DFT results

* HfNb2V3N6 (P3m1): SevenNet-0 (machine-learned potential) unit cell volume (12 atoms) 118.3 Å³, volume per atom 9.856 Å³
* YAg3B (Pm-3m, no. 221): LDA cell volume V (Z = 1) 84.42 Å³, volume per atom 16.88 Å³
* Be (beryllium) (P63/mmc, no. 194): LDA volume of the conventional unit cell 15.26 Å³, number of atoms in the cell 2
* Cu4Sn (I4/m): r²SCAN cell volume 134.7 Å³, number of formula units Z 2